Computed values

When Cs2Cu3NiF10 (P-1, No. 2) is calculated with r²SCAN+U shifted to the HSE06 gap, the static index of refraction (electronic only) is 1.53, the electronic part of the relative permittivity (εel) is 2.35, the real refractive index (589 nm) is 1.55, the optical birefringence (λ → ∞) is 0.059, the 589 nm birefringence is 0.072 and the Abbe coefficient is 46.
When Sr2MnAsO6 (I4/m, No. 87) is calculated with r²SCAN+U shifted to the HSE06 gap, the static index of refraction (electronic only) is 2.16, the electronic part of the relative permittivity (εel) is 4.67, the real refractive index (589 nm) is 2.33, the optical birefringence (λ → ∞) is 0.056, the 589 nm birefringence is 0.043 and the direct optical absorption onset E_onset at 1 μm⁻¹ is 2.57 eV.
We ran r²SCAN shifted to the HSE06 gap on RbFeH4 (C2/m, No. 12) and found that its static index of refraction (electronic only) is 2.62, its electronic part of the relative permittivity (εel) is 6.85, its optical birefringence (λ → ∞) is 1.755, its 589 nm birefringence is 0.820 and its direct optical absorption onset E_onset at 1 μm⁻¹ is 0.93 eV.
We ran r²SCAN shifted to the HSE06 gap on Na6UMo4O18 (P-1, No. 2) and found that its static index of refraction (electronic only) is 1.84, its electronic part of the relative permittivity (εel) is 3.39, its real refractive index (589 nm) is 1.88, its optical birefringence (λ → ∞) is 0.011, its 589 nm birefringence is 0.014 and its Abbe coefficient is 30.
We ran r²SCAN+rVV10 shifted to the HSE06 gap on GdIrBr6 (C2, No. 5) and found that its static index of refraction (electronic only) is 2.11, its electronic part of the relative permittivity (εel) is 4.44, its real refractive index (589 nm) is 2.19, its optical birefringence (λ → ∞) is 0.049, its 589 nm birefringence is 0.062 and its Abbe coefficient is 16.
When Zn2SnGeAs4 (I-4, No. 82) is calculated with r²SCAN shifted to the HSE06 gap, the static index of refraction (electronic only) is 3.51, the electronic part of the relative permittivity (εel) is 12.3, the real refractive index (589 nm) is 4.47, the optical birefringence (λ → ∞) is 0.005, the 589 nm birefringence is 0.076 and the direct optical absorption onset E_onset at 1 μm⁻¹ is 0.93 eV.
We ran r²SCAN shifted to the HSE06 gap on GaPaF6 (Fm-3m, No. 225) and found that its static index of refraction (electronic only) is 1.47, its electronic part of the relative permittivity (εel) is 2.17, its real refractive index (589 nm) is 1.50, its Abbe coefficient is 28, its direct optical absorption onset E_onset at 1 μm⁻¹ is 5.24 eV and its computed excess of the optical onset over the energy gap is 1.46 eV.
We ran r²SCAN shifted to the HSE06 gap on NaV5S8 (Cm, No. 8) and found that its static index of refraction (electronic only) is 3.34, its electronic part of the relative permittivity (εel) is 11.2, its real refractive index (589 nm) is 3.45, its optical birefringence (λ → ∞) is 0.254, its 589 nm birefringence is 0.761 and its direct optical absorption onset E_onset at 1 μm⁻¹ is 1.29 eV.
We ran r²SCAN+rVV10 shifted to the HSE06 gap on C4H6Ag2F6O7S2 (P-1, No. 2) and found that its static index of refraction (electronic only) is 1.59, its electronic part of the relative permittivity (εel) is 2.52, its real refractive index (589 nm) is 1.60, its optical birefringence (λ → ∞) is 0.036, its 589 nm birefringence is 0.037 and its Abbe coefficient is 64.
When SrMnSeO6 (P312, No. 149) is calculated with r²SCAN+U shifted to the HSE06 gap, the static index of refraction (electronic only) is 2.02, the electronic part of the relative permittivity (εel) is 4.08, the real refractive index (589 nm) is 2.09, the optical birefringence (λ → ∞) is 0.156, the 589 nm birefringence is 0.187 and the Abbe coefficient is 21.
When LiCa2FeN2 (P42/mnm, No. 136) is calculated with r²SCAN shifted to the HSE06 gap, the static index of refraction (electronic only) is 2.59, the electronic part of the relative permittivity (εel) is 6.69, the real refractive index (589 nm) is 3.31, the optical birefringence (λ → ∞) is 0.023, the 589 nm birefringence is 0.389 and the direct optical absorption onset E_onset at 1 μm⁻¹ is 2.09 eV.
When Na3B5O9·H2O (Pca21) is calculated with r²SCAN shifted to the HSE06 gap, the static index of refraction (electronic only) is 1.54, the electronic part of the relative permittivity (εel) is 2.38, the real refractive index (589 nm) is 1.55, the optical birefringence (λ → ∞) is 0.007, the 589 nm birefringence is 0.007 and the Abbe coefficient is 84.